Calculated properties

r2SCAN run on IrK₂O₄ in C2/m, #12 finished: K 3p electron count per atom (filled states) = 5.9, VBM-referenced center of mass of the occupied K 3p partial DOS = -12.90 eV, Ir 5d electron count per atom (filled states) = 6.1, VBM-referenced center of mass of the occupied Ir 5d partial DOS = -4.86 eV, O 2p electron count per atom (filled states) = 4.9, VBM-referenced center of mass of the occupied O 2p partial DOS = -3.26 eV
r2SCAN+rVV10 with HSE06 band edges run on GaSb(110)/SiC(110) [F4̄3m] heterojunction finished: ΔE_v (film relative to the substrate) = 1.81 eV, ΔE_c (film relative to the substrate) = 0.21 eV
r2SCAN+rVV10 with HSE06 band edges run on ordered Mg₀.₅Zn₀.₅SnAs₂ in I4̄, #82, Sb-for-Sn substitution (Sb_Sn), Wyckoff site 2b, x = 0, y = 0, z = 0.5, growth conditions minimizing the defect formation energy finished: energy of defect formation with the Fermi level at the gap centre = 0.60 eV
r2SCAN+rVV10 with HSE06 band edges run on P63/mmc Ti(0001) on Fm-3m K2O(111), fit 2 (remark: this method failed a lab check: a barrier's change between two metals on one substrate) finished: φ_Bn = 2.56 eV, φ_Bp = 0.659 eV
PET-OMat-S (machine-learned potential) run on AlMgPt in P6₃/mmc, #194 finished: V/N = 16 Å³/atom
r2SCAN+SOC run on CuMoNi₁₄ in P4/mmm, #123 finished: Mo orbital magnetic moment (spin quantization axis along c) = 0.000 μB, Cu orbital magnetic moment (spin quantization axis along c) = -0.001 μB, orbital moment per Mo atom (M ∥ a) = -0.003 μB, orbital moment per Cu atom (M ∥ a) = 0.003 μB
SevenNet-l3i5+D3(BJ) (machine-learned potential) run on chalcopyrite zinc tin nitride in I4̄2d, #122 finished: lowest zone-center optical phonon frequency (negative if imaginary) = 134.9 1/cm
r2SCAN+U+rVV10 run on CoSb₂F₁₂ (cobalt(II) hexafluoroantimonate) in P1̄, #2 finished: m_e* at 6° from the (010) plane normal = 0.72 m_e, electron effective mass along a direction 20° from [100] = 0.78 m_e, m_e* (12° from [101]) = 0.81 m_e
HSE06 run on Ga₂Ge₂O₈Sr in P2₁/c, #14, missing Sr atom (v_Sr) (remark: further charges may be stable) finished: ε(+/2+) − E_v = 0.45 eV, E_c − ε(+/2+) = 4.70 eV, ε(0/+) − E_v = 1.06 eV, E_c − ε(0/+) = 4.08 eV, ε(-/0) − E_v = 1.16 eV, E_c − ε(-/0) = 3.98 eV
r2SCAN run on AgCoPd₂ in P4/mmm, #123 finished: CIELAB lightness L* = 86, CIELAB red-green coordinate a* = 0.00, colour coordinate b* = 5, metric chroma C*_ab = 5
r2SCAN+SOC run on MgTa₂O₆ (magnesium tantalate) in Pbcn, #60, electrons finished: thermopower at 300 K for a doping level of 1e+18 cm⁻³ = -708 uV/K, thermopower at 300 K for a doping level of 1e+19 cm⁻³ = -510 uV/K, thermopower at 300 K for a doping level of 1e+20 cm⁻³ = -314 uV/K, thermopower at 300 K for a doping level of 1e+21 cm⁻³ = -135 uV/K
r2SCAN+U run on Ca₂FMoO₄ in C2/m, #12 finished: maximum sphere-projected spin moment = 0.50 μB
r2SCAN run on BaB4S7 in Pmn21 (remark: signs depend on the cell's orientation) finished: linear electro-optic coefficient r33 = 1.49 pm/V, linear electro-optic coefficient r51 = -1.11 pm/V, linear electro-optic coefficient r13 = -0.67 pm/V, linear electro-optic coefficient r23 = -0.67 pm/V, linear electro-optic coefficient r42 = -0.51 pm/V
PBEsol run on Cu2Ga2SeSTe2 in C2 finished: V/N = 23 Å³/atom
r2SCAN+rVV10 run on ScTe₂Tl in R3̄m, #166 finished: formation energy per atom = -1.1 eV/atom
r2SCAN run on GeIrLa in I4₁md, #109 finished: closest Ir–Ge contact distance = 2.45 Å, closest La–Ir contact distance = 3.12 Å
r2SCAN with HSE06 band edges run on crystalline Ni in contact with a-Al₂O₃, with 2 O/nm² at the interface (remark: a learned potential made the glass; doubtful) finished: φ_Bp = 3.165 eV
HSE06 run on Mg₅P₈ in C2/m, #12 finished: calculated E_g (direct) = 1.35 eV, calculated E_gap with SO coupling = 1.16 eV
HSE06+D3(BJ) run on Ag₂ClHO in P4mm, #99 finished: calculated minimum direct band gap = 3.312 eV
vdW-DF2 run on ordered MoS₀.₅Se₁.₅ in Cm, #8, 1.5 GPa finished: V/N = 22 Å³/atom
r2SCAN run on AlPt₈Zn₂ in C2/m, #12 finished: abs(C_Q) for Al = 4.06 MHz, frequency of the uppermost Al NQR line = 1.11 MHz
r2SCAN run on Mn3Ru3ZnP4 in P-6m2 finished: ρ × λ (worst axis) = 32.2 ×10⁻¹⁶ Ω m²
r2SCAN+rVV10 run on TaSi₂(0001)/Te₂O₅(101̄) interface (remark: this method failed a lab check: work of separation) finished: work of separation = 3.03 J m-2
r2SCAN run on pseudo-hollandite Cr₅RbSe₈ (remark: without LO-TO splitting) finished: highest optical phonon frequency at Γ = 295 1/cm
LDA run on TlAu2Sb in R-3m (remark: doubtful: it includes the strain energy of another functional's geometry) finished: formation energy per atom = 0.0 eV/atom
r2SCAN run on CsTl2ScF6 in P21/c finished: ⟨V_Bader⟩(Cs) = 35.6 Å^3, ⟨V_Bader⟩(Tl) = 30.9 Å^3, ⟨V_Bader⟩(Sc) = 8.1 Å^3, ⟨V_Bader⟩(F) = 16.5 Å^3
r2SCAN+rVV10 run on amorphous Hf–Ti–W–O (15.8 at.% Hf, 10.4 at.% Ti, 5.4 at.% W and 68.5 at.% O) (remark: a learned potential made the glass; this method failed its lab check; its conductivities tend to be low) finished: Allen-Feldman thermal conductivity at 600 K = 0.887 W m-1 K-1
r2SCAN run on Li₈O₆Os in P1̄, #2 finished: magnetization M = 0.0 μB/atom
r2SCAN+rVV10 run on CF₂NO₂P in I4̄, #82 finished: energy separation between the two highest valence bands = 0.05 eV
r2SCAN run on CsCl-type CdGd in Pm3̄m, #221 finished: Gd 5d electron count per atom (filled states) = 2.6, normalized first moment of the occupied Gd 5d projected density of states about E_F = -1.44 eV, Gd 4f electron count per atom (filled states) = 7.0, normalized first moment of the occupied Gd 4f projected density of states about E_F = -5.64 eV, Cd 4d electron count per atom (filled states) = 9.9, normalized first moment of the occupied Cd 4d projected density of states about E_F = -8.90 eV
r2SCAN run on In₃IrRh₂Y₃ in P6̄2m, #189 finished: real relative permittivity (n² − k²) at 633 nm = 0.84, imaginary part of the dielectric function at 633 nm = 13
PBEsol run on Ca₄SnZn₃ in R3̄m, #166, Au-for-Zn substitution (Au_Zn) (8-fold site), 1 out of 12 finished: substitution energy E_sub = -1.1 eV